First-principles data

tetragonal Al₂CuAgTe₄ (space group I4̄, #82) | r2SCAN+rVV10 | heat capacity per unit mass at 300 K 0.257 J g⁻¹ K⁻¹
B-Nb2O5 (space group C2/c) | r2SCAN | heat capacity per unit mass at 300 K 0.492 J g⁻¹ K⁻¹
murdochite-type MnMg₆O₈ | r2SCAN+U | heat capacity per unit mass at 300 K 0.837 J g⁻¹ K⁻¹
monoclinic GeTa₂O₆ (space group Cc, #9) | r2SCAN | heat capacity per unit mass at 300 K 0.326 J g⁻¹ K⁻¹